First-principles data

HSE06 hybrid DFT gives Ni2VTaO6 [R3] (remark: another spin order may be lower) a total spin moment of 2.0 μB per formula unit.
r2SCAN meta-GGA predicts that BaW2O4(PO4)2 [P21/c] has a total magnetic moment of 0.00 μB per formula unit.
DFT (PBE) predicts that sodium perchlorate [P3121] has a total spin moment per formula unit of 0.00 μB.
DFT (PBEsol) gives Co5Ni4Cu3 [Cm] (remark: doubtful: a reported test of magnetic order or of stability may not show what is said of it; another spin order may be lower) a net moment per formula unit of 10.34 μB.
HSE06 hybrid DFT gives Co4Fe [R-3m] a total spin moment per formula unit of 10.39 μB.
r2SCAN meta-GGA gives Ba6AlSi5 [Amm2] a total magnetic moment per formula unit of 0.00 μB.
r²SCAN+rVV10 gives Rb2W3O9(TeO3) [P31c] a total magnetic moment per formula unit of 0.00 μB.
r2SCAN meta-GGA predicts that ferroferric oxide [R-3m] has a total spin moment of 4.00 μB/formula unit.
r2SCAN meta-GGA gives ScAlSi [Cmcm] a total magnetic moment of 0.00 μB per formula unit.
DFT (PBEsol) predicts that FeCoB2 [I-4m2] has a magnetic moment of 1.52 μB/formula unit.
r2SCAN meta-GGA predicts that K2ZrMoO6 [Fm-3m] has a magnetic moment of 0.00 μB per formula unit.
r²SCAN+rVV10 gives MgPdZn2 [Fm-3m] a magnetic moment of 0.00 μB per formula unit.
r²SCAN+rVV10 gives SrCaAs2 [P-62m] a magnetic moment of 0.00 μB per formula unit.
r2SCAN meta-GGA gives θ-tantalum mononitride a total spin moment of 0.00 μB per formula unit.
r2SCAN meta-GGA gives Cd4SnAs2Se3 [I-4m2] a magnetic moment of 0.00 μB/formula unit.
RPBE predicts that thiospinel zinc thiochromite has a net magnetisation per formula unit of 6.00 μ_B.
r2SCAN meta-GGA predicts that Mn2RuGaN [P4/mmm] (remark: another spin order may be lower) has a net magnetisation per formula unit of 6.17 μ_B.
r2SCAN meta-GGA gives Fe2Al [C2/m] a net moment per formula unit of 4.98 μB.
WC predicts that BaSrLaFeO6 [F-43m] (remark: not the ground state) has a net moment per formula unit of 3.0 μB.
optB86b-vdW predicts that BaI2 [P-3m1] has a total spin moment of 0.00 μB/formula unit.
r²SCANh gives ZnGa2GeN4 [I-4] a net magnetic moment of 0.00 μB/formula unit.
r2SCAN meta-GGA predicts that MgSiO3 [R32] has a net magnetic moment of 0.00 μB/formula unit.
r2SCAN meta-GGA gives MnSc2Se4 [Fd-3m] a magnetic moment of 0.00 μB/formula unit.
r2SCAN meta-GGA predicts that RbLiZnO2 [I-4m2] has a magnetic moment of 0.00 μB/formula unit.
r2SCAN meta-GGA predicts that Li3CaLuSiN4 [C2/m] has a total magnetic moment of 0.00 μB per formula unit.
PBE+U predicts that Mn2PdCu3O6 [C2] (remark: another spin order may be lower) has a total spin moment per formula unit of 7.64 μB.
r2SCAN meta-GGA gives ScPd [Pm-3m] a net magnetic moment of 0.00 μB per formula unit.
r2SCAN meta-GGA predicts that PuHO [P4/nmm] has a magnetic moment of 0.00 μB/formula unit.
r2SCAN meta-GGA predicts that L21 Pd2HfAl has a net moment per formula unit of 0.00 μB.
r²SCANh gives BeWN2 [P63mc] a net moment of 0.00 μB/formula unit.
DFT-LDA gives V2HfMoSe8 [Cmmm] (remark: another spin order may be lower) a magnetic moment of 1.62 μB/formula unit.
r2SCAN meta-GGA predicts that Zn3NiTi2O9 [P3c1] has a magnetic moment per formula unit of 0.00 μB.